According to r2SCAN meta-GGA, Sr3Sc2O6 in No. 139 has a conduction-band Fröhlich electron–phonon coupling constant of 5.16, an electron polaron stabilization energy of 292 meV, a hole polaron coupling constant (Froehlich alpha) of 4.98, a polaron binding energy for holes of 280 meV and an effective LO phonon energy ħω_LO of 52 meV. According to r2SCAN meta-GGA, Zn2Ge2As3P in No. 5 has a conduction-band Fröhlich electron–phonon coupling constant of 0.045, an electron polaron stabilization energy of 1.6 meV, a polaron-renormalized electron effective mass of 0.065 m_e, a hole polaron coupling constant (Froehlich alpha) of 0.090, a polaron binding energy for holes of 3.2 meV and an effective LO phonon energy ħω_LO of 36 meV. At the r2SCAN meta-GGA level, BiB2O4F in No. 145 shows a conduction-band Fröhlich electron–phonon coupling constant of 4.55, an electron polaron stabilization energy of 282 meV and an effective LO phonon energy ħω_LO of 58 meV. At the r2SCAN meta-GGA level, Sr5(AsO4)3F apatite shows a conduction-band Fröhlich electron–phonon coupling constant of 3.13, an electron polaron stabilization energy of 141 meV, a polaron-renormalized electron effective mass of 0.90 m_e and an effective LO phonon energy ħω_LO of 43 meV. According to r2SCAN meta-GGA, Ba2P2TeO9 in No. 2 has a conduction-band Fröhlich electron–phonon coupling constant of 6.32, a hole polaron coupling constant (Froehlich alpha) of 9.25 and an effective LO phonon energy ħω_LO of 48 meV. According to r²SCAN+rVV10 and r²SCAN, tellurium disulfide (TeS2) in No. 5 has a conduction-band Fröhlich electron–phonon coupling constant of 0.395, an electron polaron stabilization energy of 9.0 meV, a polaron-renormalized electron effective mass of 0.82 m_e, a hole polaron coupling constant (Froehlich alpha) of 0.365, a polaron binding energy for holes of 8.4 meV and a polaron mass for holes of 0.50 m_e. According to r2SCAN meta-GGA, Li5BiO5 in No. 12 has a conduction-band Fröhlich electron–phonon coupling constant of 2.59, an electron polaron stabilization energy of 167 meV, a polaron-renormalized electron effective mass of 0.98 m_e, a hole polaron coupling constant (Froehlich alpha) of 4.30, a polaron binding energy for holes of 287 meV and an effective LO phonon energy ħω_LO of 62 meV. At the r²SCAN+rVV10 and r²SCAN level, HgCdS2 in No. 156 shows a conduction-band Fröhlich electron–phonon coupling constant of 0.404, an electron polaron stabilization energy of 11 meV, a polaron-renormalized electron effective mass of 0.078 m_e, a hole polaron coupling constant (Froehlich alpha) of 1.18, a polaron binding energy for holes of 33 meV and an effective LO phonon energy ħω_LO of 27 meV. According to r²SCAN+U, double perovskite Sr2CoNbO6 in No. 225 has a conduction-band Fröhlich electron–phonon coupling constant of 1.80, an electron polaron stabilization energy of 135 meV, a hole polaron coupling constant (Froehlich alpha) of 3.85 and a polaron binding energy for holes of 297 meV. According to r²SCAN+rVV10 and r²SCAN, Mg3Te2Se in No. 9 has a conduction-band Fröhlich electron–phonon coupling constant of 0.580, an electron polaron stabilization energy of 22 meV, a polaron-renormalized electron effective mass of 0.22 m_e and an effective LO phonon energy ħω_LO of 38 meV. At the r²SCAN+rVV10 and r²SCAN level, BaAl2Te2Se2 in No. 66 shows a conduction-band Fröhlich electron–phonon coupling constant of 1.30, an electron polaron stabilization energy of 28 meV, a polaron-renormalized electron effective mass of 0.54 m_e, a hole polaron coupling constant (Froehlich alpha) of 1.84, a polaron binding energy for holes of 40 meV and a polaron mass for holes of 1.1 m_e. According to r2SCAN meta-GGA, K2ScSi4O10F in I4/m has a conduction-band Fröhlich electron–phonon coupling constant of 2.80, an electron polaron stabilization energy of 189 meV, a polaron-renormalized electron effective mass of 0.95 m_e, a hole polaron coupling constant (Froehlich alpha) of 7.60 and an effective LO phonon energy ħω_LO of 65 meV. According to r2SCAN meta-GGA, Sr2YAg5S6 in No. 12 has a conduction-band Fröhlich electron–phonon coupling constant of 1.35, an electron polaron stabilization energy of 39 meV, a polaron-renormalized electron effective mass of 0.59 m_e and an effective LO phonon energy ħω_LO of 28 meV. At the r²SCAN+rVV10 and r²SCAN level, BiSbS3 in No. 62 shows a conduction-band Fröhlich electron–phonon coupling constant of 1.17, an electron polaron stabilization energy of 29 meV, a polaron-renormalized electron effective mass of 0.43 m_e and an effective LO phonon energy ħω_LO of 26 meV. At the r2SCAN meta-GGA level, BaSnV2O8 in No. 12 shows a conduction-band Fröhlich electron–phonon coupling constant of 7.71, a hole polaron coupling constant (Froehlich alpha) of 6.86 and an effective LO phonon energy ħω_LO of 39 meV. At the r2SCAN meta-GGA level, rubidium selenate (Rb2SeO4) in No. 62 shows a conduction-band Fröhlich electron–phonon coupling constant of 4.54, an electron polaron stabilization energy of 133 meV, a polaron-renormalized electron effective mass of 1.7 m_e and an effective LO phonon energy ħω_LO of 27 meV.